Calculations on hexagonal tungsten mononitride (10-12) on tetragonal Ba2ZrO4(001), fit 2 with r2SCAN+rVV10 (remark: this method failed a lab check: work of separation) yield an ideal work of separation (W_sep) of 1.95 J/m^2. With PBEsol+DMFT, we obtain for CoFe5Ga2 in No. 55 a max. long-lived d moment (PM state) of 1.762 μ_B and a largest instantaneous d-shell moment m_inst of 2.305 μ_B. Calculations on titanium at the yttrium position in AlN4ScY2 in No. 12 (on 1 of 8 sublattice sites) with r2SCAN+rVV10+SOC (remark: doubtful: it includes the strain energy of another functional's geometry) yield a ΔE_sub of -0.10 eV. With DFT (PBEsol), we obtain for Na2ScSbS4 in P2/m a minimum optical phonon frequency ω_min at the Γ point (imaginary modes negative) of 79.98 cm⁻¹, a ⟨ε∞⟩ of 8.018 and a mean long-wavelength refractive index of 2.832. Calculations on DyO3V in No. 62 with r2SCAN+U (remark: without LO-TO splitting) yield a highest phonon wavenumber at q = 0 (without LO–TO splitting) of 665 cm⁻¹. With DFT (PBEsol), we obtain for zirconium at the tantalum position in MoTaW4 in No. 11 (on 1 of 4 sublattice sites) an average DOS within approximately ±0.4 eV of the Fermi level of 0.435 states/eV per atom. Calculations on Cr3N2 in No. 167 with HSE06 hybrid DFT yield a calculated Eg of 0.00 eV. Calculations on SiTa3 in No. 139 with HSE06 hybrid DFT yield a calculated Eg of 0.00 eV. Experimentally, SiTa3 (A15, Pm-3n) has a band gap of 0 eV (a metal, no gap). With r2SCAN meta-GGA, we obtain for zincospiroffite (O8Te3Zn2) (for T = 300 K) a frequency at which the normalised accumulated lattice thermal conductivity reaches 50% of 40 cm⁻¹ and a frequency at which the normalised accumulated lattice thermal conductivity reaches 90% of 221 cm⁻¹. Calculations on M'-ytterbium tantalate with r2SCAN meta-GGA yield a bulk modulus of 156 GPa. With r2SCAN with HSE06 band edges, we obtain for a calcium self-interstitial in Ca2Ge (dicalcium germanide) in No. 62 (in the growth limit that most favours this defect) (remark: further charges may be stable) an E_f(q = +2, EF = E_VBM) of 1.64 eV, an E_f(q = +1, EF = E_VBM) of 2.35 eV and an E_f(q = 0, EF = E_VBM) of 3.09 eV. Calculations on Ba2Cl2CoO6Se2 in No. 58 with r2SCAN+U yield a calculated Eg of 3.73 eV. With HSE06+D3, we obtain for Tl2Te (thallium(I) telluride) in No. 164 a calculated direct band gap of 0.96 eV, a calculated fundamental gap including spin–orbit effects of 0.00 eV, a ρ of 8.94 g/cm^3 and an energy relative to competing phases of 9 meV/atom. Calculations on BIr4Mg2Sc2 in No. 139 with r2SCAN meta-GGA yield a C11 of 298 GPa, a C12 of 79.5 GPa, a C13 of 114 GPa, a C33 of 249 GPa, a C44 of 31.3 GPa and a C66 of 88.0 GPa. With HSE06 hybrid DFT, we obtain for Cs2F4Sr in No. 139 (P = 1 GPa) (remark: without LO-TO splitting) a highest phonon wavenumber at q = 0 (without LO–TO splitting) of 370 cm⁻¹. With r2SCAN meta-GGA, we obtain for Ga2Ir3Ni3 in No. 47 a shear modulus of 76.2 GPa, a Young's modulus E of 207 GPa, a transverse contraction ratio of 0.36, a ρ of 14.5 g/cm^3, a modulus of hydrostatic compression of 241 GPa and an AU of 5.7.